We ran DFT (r2SCAN) on tetragonal Ir1 O6 Sr2 Zn1 (space group I4/m, tetragonal) and found that its largest atomic moment is 1.14 μB, its magnetisation is 0.00 T and its lead of parallel spins over the best other order is -51 meV per magnetic atom.

When triclinic Ba1 Cr1 Mo1 Te4 (space group P-1, triclinic) is calculated with DFT (r2SCAN), the largest atomic moment is 3.48 μB, the magnetisation is 0.00 T and the size of the spin polarisation at Fermi level is 0.00 %.

We ran DFT (r2SCAN) on tetragonal Ba10 Mo10 O29 (space group P4/m, tetragonal) and found that its largest atomic moment is 1.00 μB, its magnetisation is 0.00 T and its size of the spin polarisation at Fermi level is 0.00 %.

When orthorhombic Al1 Dy1 Mn1 (space group Imma, orthorhombic) is calculated with DFT (r2SCAN) (remark: 4f moments left out), the largest atomic moment is 3.78 μB, the magnetisation is 0.00 T, the size of the spin polarisation at Fermi level is 0.00 % and the lead of parallel spins over the best other order is -61 meV per magnetic atom.

We ran DFT (r2SCAN) on trigonal Cr1 Hf3 V8 (space group P3m1, trigonal) (remark: the magnetic order is undecided) and found that its largest atomic moment is 3.18 μB, its magnetisation is 0.00 T and its size of the spin polarisation at Fermi level is 0.00 %.

When orthorhombic Ga1 Ho1 Sc1 (space group Pnma, orthorhombic) is calculated with DFT (r2SCAN) (remark: 4f moments left out), the largest atomic moment is 0.28 μB, the magnetisation is 0.18 T, the size of the spin polarisation at Fermi level is 72 % and the lead of parallel spins over the best other order is 32 meV per magnetic atom.

We ran DFT (r2SCAN) on rhombohedral Ca1 Ni3 Se4 (space group R-3m, rhombohedral) (remark: the magnetic order is undecided) and found that its largest atomic moment is 1.12 μB, its magnetisation is 0.00 T and its size of the spin polarisation at Fermi level is 0.00 %.

We ran DFT (r2SCAN) on tetragonal In3 Sr5 (space group I4/mcm, tetragonal) (remark: the magnetic order is undecided) and found that its largest atomic moment is 0.15 μB, its magnetisation is 0.01 T and its size of the spin polarisation at Fermi level is 24 %.

We ran r2SCAN+rVV10 on tetragonal Au5 Mo1 P4 (space group P4/mmm, tetragonal) and found that its largest atomic moment is 0.44 μB, its magnetisation is 0.00 T, its size of the spin polarisation at Fermi level is 0.00 % and its lead of parallel spins over the best other order is -23 meV per magnetic atom.

When trigonal Sr1 W3 (space group P-3m1, trigonal) is calculated with DFT (r2SCAN) (remark: the magnetic order is undecided), the largest atomic moment is 0.12 μB, the magnetisation is 0.00 T and the size of the spin polarisation at Fermi level is 11 %.

We ran DFT (r2SCAN) on monoclinic Ir1 La1 O5 Y1 (space group C2/m, monoclinic) and found that its largest atomic moment is 0.40 μB, its magnetisation is 0.00 T and its lead of parallel spins over the best other order is -29 meV per magnetic atom.

When orthorhombic Co19 Ir1 Y4 (space group Cmmm, orthorhombic) is calculated with DFT (r2SCAN), the largest atomic moment is 1.90 μB, the magnetisation is 1.08 T, the size of the spin polarisation at Fermi level is 63 % and the lead of parallel spins over the best other order is 51 meV per magnetic atom.

We ran DFT (r2SCAN) on Mo3MnB4 (space group Pm) and found that its largest atomic moment is 2.91 μB, its magnetisation is 0.00 T, its size of the spin polarisation at Fermi level is 0.00 % and its lead of parallel spins over the best other order is -80 meV per magnetic atom.

When tetragonal Mn1 P2 Zn2 (space group P-4m2, tetragonal) is calculated with r2SCAN+rVV10, the largest atomic moment is 3.72 μB, the magnetisation is 0.00 T and the lead of parallel spins over the best other order is -334.2 meV per magnetic atom.

When monoclinic Cu1 Nb4 Se6 Te2 (space group C2/m, monoclinic) is calculated with r2SCAN+D4, the largest atomic moment is 0.22 μB, the magnetisation is 0.00 T, the size of the spin polarisation at Fermi level is 0.00 % and the lead of parallel spins over the best other order is -5 meV per magnetic atom.

We ran r2SCAN+U on triclinic Cu23 Mg1 O24 (space group P-1, triclinic) and found that its largest atomic moment is 0.65 μB, its magnetisation is 0.00 T and its lead of parallel spins over the best other order is -49 meV per magnetic atom.

When cubic Ba<sub>2</sub>YbNbO<sub>6</sub> (barium ytterbium niobate) (space group Fm-3m, cubic) is calculated with DFT (r2SCAN) (remark: the magnetic order is undecided), the largest atomic moment is 0.94 μB, the magnetisation is 0.08 T and the lead of parallel spins over the best other order is 0.0 meV per magnetic atom.

When rhombohedral Co8 Nb1 Zr3 (space group R3m, rhombohedral) is calculated with DFT (r2SCAN), the largest atomic moment is 1.50 μB, the magnetisation is 0.67 T, the size of the spin polarisation at Fermi level is 32 % and the lead of parallel spins over the best other order is 10 meV per magnetic atom.

We ran DFT (r2SCAN) on tetragonal Co2 Ir1 Pt2 (space group I4/mmm, tetragonal) and found that its largest atomic moment is 2.11 μB, its magnetisation is 0.00 T, its size of the spin polarisation at Fermi level is 0.00 % and its lead of parallel spins over the best other order is -9 meV per magnetic atom.

We ran DFT (r2SCAN) on monoclinic Co1 N5 Ti2 W1 (space group Cm, monoclinic) and found that its largest atomic moment is 1.90 μB, its magnetisation is 0.00 T and its lead of parallel spins over the best other order is -22 meV per magnetic atom.

When CuMgMnPtSe4 (space group P3m1) is calculated with r2SCAN+rVV10 (remark: the magnetic order is undecided), the largest atomic moment is 4.27 μB, the magnetisation is 0.30 T, the size of the spin polarisation at Fermi level is 82 % and the lead of parallel spins over the best other order is 2 meV per magnetic atom.

When orthorhombic B1 N1 Np1 (space group Cmcm, orthorhombic) is calculated with DFT (r2SCAN), the largest atomic moment is 2.95 μB, the magnetisation is 0.00 T, the size of the spin polarisation at Fermi level is 0.00 % and the lead of parallel spins over the best other order is -13 meV per magnetic atom.

Experimentally, B1 Co4 La1 (P6/mmm) has a saturation moment per atom of 0.533 μB (CeCo4B type). We ran DFT (r2SCAN) on hexagonal B1 Co4 La1 (space group P6/mmm, hexagonal) and found that its largest atomic moment is 1.93 μB, its magnetisation is 0.64 T and its size of the spin polarisation at Fermi level is 42 %.

We ran DFT (r2SCAN) on K3Gd(BO3)2 (space group Pnma) (remark: the magnetic order is undecided) and found that its largest atomic moment is 6.87 μB, its magnetisation is 0.00 T and its lead of parallel spins over the best other order is 0.0 meV per magnetic atom.

We ran DFT (r2SCAN) on FeCo2Ge4 (space group C2/m) and found that its largest atomic moment is 0.71 μB, its magnetisation is 0.00 T and its lead of parallel spins over the best other order is -18 meV per magnetic atom.

When Co21Ga2B6 (space group Fm-3m) is calculated with DFT (r2SCAN), the largest atomic moment is 2.09 μB, the magnetisation is 1.08 T, the size of the spin polarisation at Fermi level is 59 % and the lead of parallel spins over the best other order is 26 meV per magnetic atom.

When tetragonal Mn3 O8 Ta2 (space group I4<sub>1</sub>/a, tetragonal) is calculated with DFT (r2SCAN), the largest atomic moment is 4.21 μB, the magnetisation is 0.00 T and the lead of parallel spins over the best other order is -36 meV per magnetic atom.

We ran DFT (r2SCAN) on La2MnRh4B4 (space group Fmmm) and found that its largest atomic moment is 2.52 μB, its magnetisation is 0.00 T, its size of the spin polarisation at Fermi level is 0.00 % and its lead of parallel spins over the best other order is -69 meV per magnetic atom.

When BaCoTeO6 (space group P312) is calculated with hybrid DFT (HSE06) (remark: the magnetic order is undecided), the largest atomic moment is 0.93 μB, the magnetisation is 0.00 T and the lead of parallel spins over the best other order is 0.0 meV per magnetic atom.

We ran r2SCAN+U on triclinic F48 K1 V15 (space group P-1, triclinic) (remark: the magnetic order is undecided) and found that its largest atomic moment is 1.55 μB.

We ran DFT (r2SCAN) on CaCuMgVSe4 (space group P21/m) (remark: the magnetic order is undecided) and found that its largest atomic moment is 1.94 μB, its magnetisation is 0.14 T, its size of the spin polarisation at Fermi level is 100 % and its lead of parallel spins over the best other order is 0.0 meV per magnetic atom.

When rhombohedral Cl12 Cr3 Cs1 Rb3 V1 (space group R-3, rhombohedral) is calculated with r2SCAN+rVV10, the largest atomic moment is 3.45 μB, the magnetisation is 0.21 T and the lead of parallel spins over the best other order is -14.1 meV per magnetic atom.